{"compound": "ordered Ta0.5Nb0.5W2Mo", "space_group": "P-4m2", "method": "DFT-r2SCAN", "unit-cell volume (8 atoms) [Å³]": 129.9}
{"compound": "ordered Cd0.5Zn0.5S", "space_group": "P-4m2", "method": "DFT-PBEsol", "volume of the unit cell (4 atoms) [Å³]": 87.48, "volume per atom [Å³]": 21.87}